Simulation summary

monoclinic dimolybdenum trisulfide in P21/m, no. 11 | B3LYP | magnetic moment 0.00 μB per formula unit
monoclinic BaSr2(O2)3 in C2/m, no. 12 | r²SCAN | total magnetic moment 0.00 μB/formula unit
cubic FeBe3 in Pm-3m, no. 221 | PBE | magnetic moment per formula unit 1.59 μB
trigonal SrBe2As2 in P-3m1, no. 164 | PBE | total spin moment per formula unit 0.00 μB
Mn2ZnAl in P4/mmm | PBEsol (remark: other calculations of this phase find no net moment) | net moment per formula unit 5.22 μB
monoclinic NiTe2Se2 in C2/m, no. 12 | r2SCAN+rVV10 | total spin moment per formula unit 0.2 μB
hexagonal barium ferromolybdate in P63mc, no. 186 | r²SCAN | total magnetic moment 4.0 μB/formula unit
monoclinic Co2GaF7 in C2/c, no. 15 | r2SCAN+U | net moment m per formula unit 0.00 μ_B
hexagonal Tl2Ga4O9 in P63/mcm, no. 193 | r2SCAN+rVV10 | magnetic moment 0.00 μB/formula unit
Ti6Co4CuAg in I4/mmm | PBEsol (remark: another spin order may be lower) | magnetic moment 3.41 μB per formula unit
orthorhombic W3Mn in Cmmm, no. 65 | PBEsol (remark: another spin order may be lower) | magnetic moment 1.48 μB per formula unit
monoclinic KCuTiSe3 in P21/m, no. 11 | r²SCAN | net magnetic moment 0.00 μB per formula unit
orthorhombic VAl in Cmmm, no. 65 | PBEsol | magnetic moment per formula unit 0.00 μB
hexagonal Zr6RuBi2 in P-62m, no. 189 | r²SCAN | net magnetic moment 0.00 μB per formula unit
rhombohedral HoCsSe2 in R-3m, no. 166 | r²SCAN (remark: another spin order may be lower) | total magnetic moment 4.0 μB/formula unit
rhombohedral CoTiCl6 in R-3, no. 148 | TASK (remark: another spin order may be lower) | total magnetic moment per formula unit 3.00 μB